DFT results

Calculations on β-tin selenide [No. 63] with r2SCAN+rVV10 yield a volume of the conventional unit cell of 212.4 Å³ and a number of atoms in the cell of 8.
With PET-OMat-S (machine-learned potential), we obtain for CsLiO [P4/nmm] a volume of the conventional unit cell (6 atoms) of 116.5 Å³ and a volume per atom of 19.41 Å³.
Calculations on ZrFeCo<sub>4</sub> [No. 216] with PBEsol yield a volume of the conventional unit cell of 292.8 Å³, a number of atoms in the cell of 24 and a volume per atom of 12.20 Å³.
With vdW-DF3-opt2, we obtain for AlGeTe [No. 186] a volume of the conventional unit cell of 338.6 Å³, a number of atoms in the cell of 12 and a volume per atom of 28.22 Å³.
With vdW-DF-cx, we obtain for C16 Zr<sub>2</sub>Ni [No. 140] a volume of the conventional unit cell of 213.4 Å³ and a number of atoms in the cell of 12.
With r2SCAN, we obtain for Tl<sub>8</sub>Cd<sub>3</sub>Zn<sub>9</sub>Te<sub>16</sub> [No. 3] a volume of the conventional unit cell of 1158 Å³ and a number of formula units Z of 1.
With PBEsol, we obtain for ScNi [Pm-3m] a volume of the conventional unit cell of 30.42 Å³ and a number of formula units Z of 1.
Calculations on Gd(OH)<sub>2</sub>Cl [No. 11] with r2SCAN yield a volume of the conventional unit cell (12 atoms) of 145.0 Å³.
Calculations on Sr3Hg2Sb4 [C2/m] with r2SCAN+rVV10 yield a volume of the conventional unit cell of 556.0 Å³, a number of atoms in the cell of 18 and a volume per atom of 30.89 Å³.
With TPSS, we obtain for TiAg [Pm-3m] a volume of the conventional unit cell (Z = 1) of 34.55 Å³.
Calculations on Ta<sub>2</sub>GaC [No. 166] with HSE06 yield a volume of the conventional unit cell (hexagonal axes) of 172.5 Å³ and a number of atoms in the cell of 12.
With SevenNet-0 (machine-learned potential), we obtain for cubic SrSnO3 [Pm-3m] a volume of the conventional unit cell (5 atoms) of 69.56 Å³.
Calculations on WMoN<sub>2</sub> [No. 156] with r2SCAN+rVV10+SOC yield a volume of the conventional unit cell of 46.45 Å³ and a number of formula units Z of 1.
Calculations on Na<sub>2</sub>Cu<sub>2</sub>TiTe<sub>4</sub> [No. 12] with HSE06 yield a volume of the conventional unit cell (18 atoms) of 447.1 Å³.
With revTPSS, we obtain for rhombohedral bismuth telluride a volume of the conventional unit cell (hexagonal axes, 15 atoms) of 524.1 Å³.
With PBEsol, we obtain for NiRu [No. 123] a volume of the conventional unit cell of 23.83 Å³ and a number of formula units Z of 1.